Computed values

A15 Ta$_{3}$Au | r²SCAN-L | unit cell volume (Z = 2) 143.2 Å³ | volume per atom 17.90 Å³